First-principles data

LiBa6ScTe4S6 (P-3), temperature: 600, bands: hse06, carriers: electrons, doping: 19 by AMSET without the carriers' screening of phonons (r2SCAN's bands fitted to HSE06's, with spin-orbit coupling) -> mobility of electrons at 600 K by AMSET 45 cm²/(V s), mobility of electrons at 600 K by AMSET along the second-best axis 0.0 cm²/(V s), share of polar phonons in the pure crystal's scattering of electrons at 600 K 76 %, rate at which polar phonons scatter electrons in the pure crystal at 600 K 188.9 per ps, mobility with 10¹⁹ electrons per cm³ at 600 K by AMSET 39 cm²/(V s), conductivity with 10¹⁹ electrons per cm³ at 600 K by AMSET 63 S/cm